When GaCo2Ge2 [P-3m1] is calculated with DFT-r2SCAN, the density is 8.23 g/cm³, the energy above competing phases is 50 meV/atom, the cohesive energy is 4.08 eV/atom and the states at Fermi level is 0.30 per eV per atom.
We ran DFT-r2SCAN on Y5B [P63/mmc] and found that its density is 4.31 g/cm³, its energy above competing phases is 255 meV/atom, its cohesive energy is 4.37 eV/atom and its states at Fermi level is 0.60 per eV per atom.
When Al6Mg9Na8SiP16 [P1] is calculated with DD-r2SCANH, the theoretical band gap is 2.85 eV.
We ran DFT-r2SCAN on Ca6AuIn2 [P42/mnm] and found that its interband ε2 (3 eV) is 3.3 and its interband ε2 (5 eV) is 4.2.
We ran r2SCAN with HSE06 band edges on a silver monovacancy (V_Ag) in wurtz-stannite GaCd2AgS4 (at the chemical potential limit most favorable to the defect) (remark: further charges may be stable) and found that its formation energy with Fermi level at valence band top (charge +1) is 1.33 eV, its formation energy with Fermi level at valence band top (charge 0) is 1.28 eV and its formation energy with Fermi level at valence band top (charge -1) is 1.59 eV.
When Cu3SiTe [P2/c] is calculated with r2SCAN+rVV10, the volume is 16.7 Å³ per atom.
When PtMo3S7Te [Pm] is calculated with rev-vdW-DF2, the density of states within about 0.4 eV of the Fermi level is 0.168 states/eV per atom.
We ran r2SCAN+U on CuAtO3(OH) [Pnma] and found that its electrons per atom (filled shells, Cu 3d) is 9.2, its band centre from the valence band top (filled shells, Cu 3d) is -3.10 eV, its electrons per atom (filled shells, At 6p) is 2.0, its band centre from the valence band top (filled shells, At 6p) is -5.03 eV, its electrons per atom (filled shells, O 2p) is 5.0 and its band centre from the valence band top (filled shells, O 2p) is -2.72 eV.